Simulation summary

Al2SnO5 (#14) / r2SCAN+rVV10 / unit cell volume: 622.1 Å³ / number of atoms in the cell: 64